First-principles data

Within HSE06 with spin–orbit coupling, electrons in Be2Sn2As3P (C2) is found to have a max. power factor/τ (T = 300 K) of 14 ×10¹⁰ W/(m K² s), a max. power factor/τ (T = 600 K) of 49 ×10¹⁰ W/(m K² s) and a max. power factor/τ (T = 900 K) of 96 ×10¹⁰ W/(m K² s). Hole carriers in monoclinic NaAsS2 (P2_1/c) was studied in r2SCAN with spin–orbit coupling, where its max. power factor/τ (T = 300 K) equals 10 ×10¹⁰ W/(m K² s), its max. power factor/τ (T = 600 K) equals 19 ×10¹⁰ W/(m K² s) and its max. power factor/τ (T = 900 K) equals 22 ×10¹⁰ W/(m K² s). Hole carriers in tetragonal Zr2Ni2AlBi (I-42d) was studied in r2SCAN with spin–orbit coupling (remark: The undoped crystal's own electrons and holes change the coefficient by 10 μV/K or more up to 10¹⁹ per cm³ at 600 K and up to 10²⁰ at 900 K, and the second set's often at heavier doping and lower temperature too. Those values, of which some even have their sign reversed, hang on the gap, and on giving electrons and holes the same relaxation time. HSE06 gives these bands a gap of 0.68 eV), where its max. power factor/τ (T = 300 K) equals 25 ×10¹⁰ W/(m K² s), its max. power factor/τ (T = 600 K) equals 37 ×10¹⁰ W/(m K² s) and its max. power factor/τ (T = 900 K) equals 38 ×10¹⁰ W/(m K² s). Within r2SCAN with spin–orbit coupling, holes in YBi2O4Cl (P4/mmm) is found to have a highest power factor normalised by the relaxation time at 300 K with a Seebeck coefficient of magnitude no less than 100 microvolts per K of 11 ×10¹⁰ W/(m K² s). Within r2SCAN with spin–orbit coupling, hole carriers in gamma-anhydrous calcium sulfate (P6_222) is found to have a max. power factor/τ (T = 300 K) of 6.4 ×10¹⁰ W/(m K² s), a max. power factor/τ (T = 600 K) of 9.6 ×10¹⁰ W/(m K² s) and a max. power factor/τ (T = 900 K) of 11 ×10¹⁰ W/(m K² s). Within HSE06 with spin–orbit coupling, n-type carriers in orthorhombic PtGeSe (Pca2_1) is found to have a max. power factor/τ (T = 300 K) of 6.7 ×10¹⁰ W/(m K² s), a max. power factor/τ (T = 600 K) of 22 ×10¹⁰ W/(m K² s) and a max. power factor/τ (T = 900 K) of 44 ×10¹⁰ W/(m K² s). Within r2SCAN with spin–orbit coupling, hole carriers in rhombohedral CdAlSbTe (R3m) is found to have a highest power factor normalised by the relaxation time at 300 K with a Seebeck coefficient of magnitude no less than 100 microvolts per K of 4.4 ×10¹⁰ W/(m K² s). Within r2SCAN with spin–orbit coupling, electrons in zinc-blende GaP (F-43m) is found to have a highest power factor normalised by the relaxation time at 300 K with a Seebeck coefficient of magnitude no less than 100 microvolts per K of 17 ×10¹⁰ W/(m K² s).